Formula & Symmetry & Theory & Remark & Result \\
\hline
Zn3GeO4 & R3m & rev-vdW-DF2 & - & volume of the conventional unit cell (hexagonal axes, Z = 3) 301.7 Å³; volume per atom 12.57 Å³ \\
Ag$_3$Al & No. 12 & r2SCAN & - & volume of the conventional unit cell (Z = 4) 266.1 Å³ \\
Pb$_3$MgSnTe$_5$ & No. 160 & HSE06 & - & volume of the conventional unit cell (hexagonal axes, Z = 3) 972.0 Å³ \\
LaOH & F-43m & HSE12 & - & volume of the conventional unit cell 179.9 Å³; number of formula units Z 4 \\
Cd$_3$Se$_2$Te & No. 156 & PET-MAD-S 1.6 (machine-learned potential) & - & volume of the conventional unit cell 371.0 Å³; number of atoms in the cell 12 \\
CdHg2Zn2S5 & R3m & LDA & - & volume of the conventional unit cell (hexagonal axes) 662.7 Å³; number of atoms in the cell 30 \\
SrCuAuSn2 & P1 & SevenNet-0 (machine-learned potential) & - & volume of the conventional unit cell 122.6 Å³; number of atoms in the cell 5; volume per atom 24.52 Å³ \\
CaPb$_2$MgTe$_2$O$_{12}$ & No. 147 & r2SCAN+rVV10 & - & volume of the conventional unit cell 231.1 Å³; number of formula units Z 1 \\
Na$_4$CuI$_5$ & No. 71 & PET-OMat-S (machine-learned potential) & - & volume of the conventional unit cell (Z = 2) 642.7 Å³ \\
MgAg2SiTe4 & I-42m & r2SCAN & - & volume of the conventional unit cell 500.1 Å³; number of formula units Z 2; volume per atom 31.26 Å³ \\
Pd$_3$CuAg$_2$ & No. 164 & SevenNet-0 (machine-learned potential) & - & volume of the conventional unit cell (6 atoms) 95.41 Å³ \\
NpZn3 & Pm-3m & PBEsol & not the ground state & volume of the conventional unit cell 74.48 Å³; number of atoms in the cell 4 \\